HSE06 + SOC run on CoTaTe2 [P3m1] finished: intrinsic carrier conc. (T = 600 K) = 2.4e+17 cm^-3, intrinsic carrier conc. (T = 900 K) = 4.6e+18 cm^-3